We ran r2SCAN on BaDy2CuO5 in #62 and found that its bulk modulus divided by modulus of rigidity is 1.87, its longitudinal sound velocity vL is 5.33 km/s, its vt is 2.98 km/s, its average sound velocity is 3.32 km/s, its Debye temperature θD is 414 K and its minimum lattice contribution to the thermal conductivity is 1.1 W m⁻¹ K⁻¹.
We ran r2SCAN+rVV10 on KSbS2 in P2/c and found that its Sb quadrupolar coupling constant CQ (absolute value) is 350 MHz and its highest Sb NQR frequency is 97.0 MHz.
We ran r2SCAN on SrMgPd2Al in I-4m2 and found that its Drude plasma frequency is 5.41 eV, its rms Fermi velocity ⟨v_F²⟩^(1/2) is 7.69 ×10⁵ m/s, its ρ·λ is 13.8 ×10⁻¹⁶ Ω m², its minimum plasma energy ħω_p is 4.83 eV, its maximum plasma energy ħω_p is 5.67 eV and its best-axis ρλ is 12.4 ×10⁻¹⁶ Ω m².
We ran r2SCAN on the SrAl4O7 (210) surface in #31 (O-terminated, with Al beneath) and found that its E − E_VBM of occupied surface states is 2.54 eV and its directionally averaged tensile surface stress is -0.7 N/m.
We ran r2SCAN on Ba6Ca2RuIr3O18 in #8 and found that its magnitude of ms(Ru) with SOC is 1.36 μB.
When Ta2V3Si in #166 is calculated with r2SCAN, the mean atomic volume is 15 Å³ per atom.
We ran LDA on 3R-TaS2 in R3m and found that its computed electronic band gap is 0.0 eV.
When β-Ga2O3/β-Al1.5In0.5O3 on β-Ga2O3(001) is calculated with a dielectric-dependent hybrid + SOC (remark: this method failed a lab check: barrier for holes), the VBO (β-Ga2O3 relative to β-Al1.5In0.5O3) is 0.254 eV.
We ran r2SCAN on ZrBe in #63 and found that its mean atomic volume is 16 Å³ per atom.
When Cu on Sc's site in delafossite CuScO2 in R-3m (in the growth that favours it most) is calculated with r2SCAN with HSE06 band edges, the ΔEf(q = -1) with the Fermi energy at the VBM is 1.84 eV, the ΔEf(q = -2) with the Fermi energy at the VBM is 3.90 eV and the ΔEf(q = -4) with the Fermi energy at the VBM is 10.80 eV.
When the Hf2CuSi4 (001) surface in #63 (5.5 Å film) is calculated with BEEF-vdW, the work function φ is 4.6 eV.
When R-3m GeSb2Te4(0001) on Fm-3m Mg2Sn(111) is calculated with r2SCAN+rVV10, the W_sep is 0.48 J/m² and the shortest nearest-neighbor distance across the interface is 2.97 angstrom.